{"compound": "bismuth tellurochloride (BiTeCl)", "space_group": "P63mc", "method": "r²SCAN", "powder d_eff [pm/V]": 10.4, "largest nonlinear optical coefficient d with fundamental and second harmonic polarised in the same direction [pm/V]": 23.7, "Miller's ratio [pm/V]": 0.027}
{"compound": "CsGdZnTe2Se", "space_group": "Cmcm", "method": "HSE06", "calculated minimum direct energy gap [eV]": 2.08, "bandgap calculated with spin–orbit coupling (SOC) [eV]": 1.93}